r2SCAN+U+rVV10 gives triclinic Fe2MnTlCl8 (P1) a formation energy relative to the convex hull of 59 meV/atom, a mass density of 3.42 g/cc and an E_form (SOC) of -1.198 eV/atom.

r2SCAN+rVV10 shifted to the HSE06 gap gives monoclinic C13H18N2OS (Cc) a n(0) of 1.77, a high-frequency dielectric constant ε∞ of 3.15, a n at 589 nm of 1.82, a zero-frequency electronic birefringence Δn(0) of 0.196, a birefringence at a wavelength of 589 nm of 0.225 and a Vd of 21.

r2SCAN meta-GGA gives cubic AuNiSc2 (Fm-3m) a computed Eg^SOC of 0.00 eV.

HSE06 hybrid DFT gives Cd vacancy in CdGa4P4S (R3m) (remark: further charges may be stable) a trap level Et − Ev (2-/1-) of 0.82 eV and a trap depth Ec − Et (2-/1-) of 1.54 eV.

r2SCAN meta-GGA predicts that trigonal Co2Mo3Nb4 (P-3m1) has a V/N of 15.8 Å³ per atom.

r2SCAN+rVV10 predicts that cubic Rb2Po (Fm-3m) has a first-neighbor distance r(Rb–Po) of 3.75 angstrom.

HSE06 hybrid DFT gives Si on the Al site next to a vacant La site in rhombohedral AlLaO3 (remark: the host may rearrange around Si_Al–v_La(0)) an association energy (positive = bound) for Si_Al^1+ + Va_La^1- -> (Si_Al–Va_La)^0 of 0.21 eV.

r2SCAN meta-GGA predicts that MnNi3Ge2 (P63/mmc) has a plasma energy of 4.43 eV, a Fermi velocity vF (rms) of 3.96 ×10⁵ m/s, a ρ·λ of 11.2 ×10⁻¹⁶ Ω m², a lowest Drude plasma frequency of 2.71 eV, a maximum plasma frequency of 5.07 eV and a ρ × λ (best axis) of 9.13 ×10⁻¹⁶ Ω m².

HSE06 hybrid DFT predicts that monoclinic AuLaOS (P2_1) has a computed bandgap of 3.23 eV.

r2SCAN with spin–orbit coupling gives hexagonal Nb3YS6 (P6_3/mcm) a spin-splitting energy ΔE (VB) of 0.00 meV, a VB spin-splitting coefficient α of 0.00 eV Å, a CB spin splitting of 0.00 meV and a k-linear conduction-band spin-splitting coefficient of 0.00 eV Å.

r2SCAN with HSE06 band edges predicts that a vacant Fe site in marcasite FeS2 (remark: further charges may be stable) has a trap level Et − Ev (1+/2+) of 0.41 eV, a trap depth Ec − Et (1+/2+) of 1.82 eV, a trap level Et − Ev (0/1+) of 0.61 eV, a trap depth Ec − Et (0/1+) of 1.63 eV, a trap level Et − Ev (1-/0) of 1.00 eV and a trap depth Ec − Et (1-/0) of 1.23 eV.

HSE06 with spin–orbit coupling predicts that valence-band holes in orthorhombic MoWS4 (Amm2) has a peak thermoelectric power factor per relaxation time at 300 K of 4.0 ×10¹⁰ W/(m K² s), a peak thermoelectric power factor per relaxation time at 600 K of 14 ×10¹⁰ W/(m K² s) and a peak thermoelectric power factor per relaxation time at 900 K of 27 ×10¹⁰ W/(m K² s).

r2SCAN meta-GGA predicts that Ni6RhPt3 (P21/m) has a Ni-3d N(EF) per eV per Ni atom of 1.18, a Rh-4d N(EF) per eV per Rh atom of 0.79 and a Pt-5d N(EF) per eV per Pt atom of 0.49.

r2SCANh predicts that monoclinic Ti15ZrCa8O40 (Cm) has a net magnetic moment μ of 0.00 Bohr magnetons per atom.

PET-MAD-S 1.6+D3(BJ) (machine-learned potential) predicts that Mg2Cd4ZnS7 (R3m) has an elastic constant C44 of 15.51 GPa, a Poisson's ratio from the Hill-averaged bulk and shear moduli of 0.370, an aggregate compressional wave velocity VP of 4.648 km s⁻¹, a transverse elastic wave velocity in the polycrystal of 2.112 km s⁻¹ and a ΘD (elastic) of 248.0 K.

r2SCAN meta-GGA gives a random mixed crystal of Co2Mn0.75Hf0.25Sn (Fm-3m) a V/N of 13.7 Å³ per atom.

optB86b-vdW gives hexagonal MoW5N6 (P-6m2) a V/N of 10.2 Å³ per atom.

PET-OMat-S+D3(BJ) (machine-learned potential) predicts that Bi3ScS3Te3 (Pm) has a frequency of the lowest Γ-point optical mode (negative values denote imaginary frequencies) of 40.54 1/cm.

HSE06 hybrid DFT gives Pt2Ge2TeS (P21) (remark: doubtful: it includes the strain energy of another functional's geometry) a mixing enthalpy with respect to P213 PtGeTe and P213 PtGeS of 66.80 meV/atom.

r2SCAN meta-GGA predicts that NbVPt2 (P4/mmm) has a Nb-4d N(EF) per eV per Nb atom of 0.57, a V-3d N(EF) per eV per V atom of 1.05 and a Pt-5d N(EF) per eV per Pt atom of 0.18.

r2SCAN meta-GGA gives tetragonal TiAlN2 (P4/mmm) a Tc (μ* = 0.10) of 3.9 K and a Tc (μ* = 0.16) of 1.1 K.

r2SCAN+rVV10 with HSE06 band edges gives S vacancy in WSeS (P-3m1) (site 2d at 1/3 2/3 0.94, in the growth that favours it most) a formation energy at the VBM for charge state 0 of 2.29 eV, a formation energy at the VBM for charge state -1 of 3.25 eV and a formation energy at the VBM for charge state -2 of 4.39 eV.

r2SCAN+rVV10 gives KAsS3 (P21) an electron DOS effective mass of 1.5 m0, a Nc at 300 K of 4.4e+19 cm⁻³, an energy distance from the lowest conduction band to the next of 0.26 eV, a hole effective mass of 1.6 m0, a hole DOS effective mass of 3.4 m0 and a valence-band effective DOS at 300 K of 1.6e+20 cm⁻³.

DFT (PBEsol) predicts that orthorhombic Pb3SnFe2 (Fmm2) has an enthalpy of formation of 0.22 eV/atom.